{"compound": "caustic potash", "space_group": "P2₁/c, #14", "method": "HSEsol", "cell volume [Å³]": 157.6, "number of formula units Z": 4}
{"compound": "Ta4W", "space_group": "I4/m", "method": "r²SCAN", "cell volume (10 atoms) [Å³]": 175.9}